Simulation summary

Calculations on rhombohedral AgCrSe2 (R3m) with r²SCAN yield a nearest neighbours (Cr–Se) of 2.52 Å and a nearest neighbours (Ag–Se) of 2.53 Å. With r²SCAN, we obtain for monoclinic Y4CSe (C2/c) a nearest neighbours (Y–C) of 2.46 Å and a nearest neighbours (Y–Se) of 2.79 Å. With r²SCAN, we obtain for monoclinic Y4Cu2Ga5 (P2/m) a nearest neighbours (Cu–Cu) of 2.49 Å, a nearest neighbours (Cu–Ga) of 2.63 Å, a nearest neighbours (Ga–Ga) of 2.72 Å and a nearest neighbours (Y–Cu) of 2.91 Å. With r2SCAN+rVV10, we obtain for orthorhombic Ca7Bi3N2 (Cmmm) a nearest neighbours (Ca–N) of 2.40 Å and a nearest neighbours (Ca–Bi) of 3.33 Å. Calculations on monoclinic C4H4N4O2Zn (P2_1/c) with r2SCAN+rVV10 yield a nearest neighbours (C–H) of 1.09 Å, a nearest neighbours (C–O) of 1.26 Å, a nearest neighbours (N–N) of 1.29 Å, a nearest neighbours (C–N) of 1.33 Å and a nearest neighbours (Zn–N) of 1.98 Å. With r²SCAN, we obtain for tetragonal TiCuGaSi (P4/nmm) a nearest neighbours (Cu–Si) of 2.45 Å, a nearest neighbours (Ga–Ga) of 2.58 Å and a nearest neighbours (Ti–Si) of 2.63 Å. With r²SCAN, we obtain for monoclinic NaNd2IrO6 (P2_1/c) a nearest neighbours (Ir–O) of 1.93 Å, a nearest neighbours (Na–O) of 2.23 Å and a nearest neighbours (Nd–O) of 2.33 Å. Calculations on tetragonal SrAgIn3 (I4mm) with r²SCAN yield a nearest neighbours (Ag–In) of 2.71 Å and a nearest neighbours (Sr–Ag) of 3.54 Å. Calculations on triclinic NaW6CCl18 (P1) with r2SCAN+U+rVV10 yield a nearest neighbours (W–C) of 2.21 Å, a nearest neighbours (W–Cl) of 2.38 Å and a nearest neighbours (Na–Cl) of 2.75 Å. With r2SCAN+U, we obtain for monoclinic Fe(BF4)F (C2/c) a nearest neighbours (B–F) of 1.40 Å and a nearest neighbours (Fe–F) of 1.92 Å. Calculations on orthorhombic InSiAs (Imm2) with r2SCAN+rVV10 yield a nearest neighbours (Si–As) of 2.37 Å, a nearest neighbours (Si–Si) of 2.40 Å and a nearest neighbours (In–Si) of 2.58 Å. With r²SCAN, we obtain for rhombohedral Ag4InP10 (R3m) a nearest neighbours (P–P) of 2.19 Å, a nearest neighbours (Ag–P) of 2.45 Å and a nearest neighbours (In–P) of 2.69 Å.